Simulation summary

- Pd8Pt2Ga (C2/m): r2SCAN meta-GGA elastic stiffness C11 284 GPa, elastic stiffness C12 177 GPa, elastic stiffness C13 132 GPa, elastic stiffness C22 238 GPa, elastic stiffness C23 183 GPa, elastic stiffness C33 285 GPa
- orthorhombic HfGe (#63): r2SCAN meta-GGA elastic stiffness C11 209 GPa, elastic stiffness C12 72.7 GPa, elastic stiffness C13 120 GPa, elastic stiffness C22 279 GPa, elastic stiffness C23 77.8 GPa, elastic stiffness C33 197 GPa
- tetragonal ordered Ta0.6Nb0.4 (#139): r2SCAN meta-GGA elastic stiffness C11 268 GPa, elastic stiffness C12 154 GPa, elastic stiffness C13 155 GPa, elastic stiffness C33 269 GPa, elastic stiffness C44 49.1 GPa, elastic stiffness C66 50.4 GPa
- tetragonal CrAlP (#107): r2SCAN meta-GGA elastic stiffness C11 396 GPa, elastic stiffness C12 72.5 GPa, elastic stiffness C13 93.6 GPa, elastic stiffness C33 235 GPa, elastic stiffness C44 177 GPa, elastic stiffness C66 171 GPa
- monoclinic lithium trihydrogen selenite (#7): r2SCAN meta-GGA elastic stiffness C46 0.0 GPa
- monoclinic La3Si3Cl2 (#12): r2SCAN+rVV10 elastic stiffness C11 116 GPa, elastic stiffness C12 48.7 GPa, elastic stiffness C13 33.7 GPa, elastic stiffness C22 105 GPa, elastic stiffness C23 46.8 GPa, elastic stiffness C33 118 GPa
- triclinic C13H18O2 (#2): r2SCAN+rVV10 elastic stiffness C11 21.7 GPa, elastic stiffness C12 8.5 GPa, elastic stiffness C13 7.6 GPa, elastic stiffness C22 19.8 GPa, elastic stiffness C23 11.6 GPa, elastic stiffness C33 20.5 GPa
- Zn2BeO3 (Imm2): r2SCAN meta-GGA elastic stiffness C44 98.1 GPa, elastic stiffness C55 88.4 GPa, elastic stiffness C66 33.6 GPa